At the PBEsol level, Al$_4$GaScIn$_2$O$_{12}$ (P1) shows a cell volume of 224.1 Å³, a number of formula units Z of 1 and a volume per atom of 11.21 Å³.